Calculated properties

Compound, Symmetry, Functional, Result
In2S3, R-3c, SevenNet-l3i5 (machine-learned potential), unit-cell volume (hexagonal axes) 687.6 Å³; number of formula units Z 6
PtCd, #198, r2SCAN, cell volume 141.3 Å³; number of formula units Z 4